When CuGaBr₄ (I4̄, tetragonal) is calculated with HSE06, the stiffness matrix element C33 is 8.86 GPa, the stiffness matrix element C44 is 7.43 GPa, the polycrystalline Poisson's ratio ν (Hill average) is 0.128, the aggregate compressional wave velocity VP is 1.751 km s⁻¹, the polycrystalline transverse sound velocity is 1.144 km s⁻¹ and the elastic-constant Debye temperature TD is 116.3 K.
We ran r2SCAN on BaRh₂(SeO₃)₄ (P2/c, monoclinic) and found that its C11 is 84.3 GPa, its C12 is 52.1 GPa, its C13 is 24.8 GPa, its C22 is 129 GPa, its C23 is 45.5 GPa and its C33 is 118 GPa.
We ran GLLB-SC on Ca₂SeF₂ (I4/mmm, tetragonal) and found that its CBM effective mass is 1.27 m_e.
We ran r2SCAN on LaRh₄Sn (F4̄3m, cubic) and found that its real part of the dielectric function at 633 nm is -19 and its Im(ε) at 633 nm is 29.
When VBr2 (R-3m) is calculated with r2SCAN+U+rVV10, the net magnetization is 0.00 μB per atom.
We ran r2SCAN on Rb₂NaZrOF₅ (I4mm, tetragonal) and found that its EFG tensor eigenvalue Vzz for O is -4.44 ×10²¹ V/m², its asymmetry parameter of the electric field gradient at O is 0.00, its O quadrupolar coupling constant CQ (absolute value) is 2.75 MHz and its highest pure quadrupole resonance frequency of oxygen is 0.825 MHz.
When Na₃La₉Gd₄Ru₄I₂₀ (P1, triclinic) is calculated with r2SCAN, the formation energy is -1.32 eV per atom.
We ran r2SCAN+U and PBEsol+U on Ba₃TiMo₂O₉ (C2, monoclinic) and found that its C11 is 309 GPa, its C12 is 101 GPa, its C13 is 107 GPa, its C22 is 294 GPa, its C23 is 105 GPa and its C33 is 301 GPa.
We ran r2SCAN on fcc Fe (Fm3̄m, cubic) and found that its intensity reflection coefficient at 450 nm is 49 %, its intensity reflection coefficient at 550 nm is 57 %, its intensity reflection coefficient at 633 nm is 60 % and its intensity reflection coefficient at 650 nm is 60 %.
We ran vdW-DF on carbon-site phosphorus (next to 6 Ta) in Zr₂Ta₂MoC₅ (Cm, monoclinic) (1/15 substitution) (remark: doubtful: it includes the strain energy of another functional's geometry) and found that its substitutional energy is 1.33 eV.
When La on Nb's site in LaNbO4 (I41/a) is calculated with HSE06, the (0/2-) CTL above the VBM is 1.43 eV and the (0/2-) CTL below the CBM is 4.34 eV.
We ran r2SCAN+D3(BJ) on Sn5SiAs6 (Cm) and found that its ρ_calc is 5.474 g cm⁻³, its average nearest-neighbor distance ⟨dNN⟩ is 2.575 angstrom, its lattice parameter a is 16.42 angstrom, its cell parameter along the b axis is 3.991 angstrom, its c is 10.04 angstrom and its angle between the a and c axes of the conventional cell is 99.17 degrees.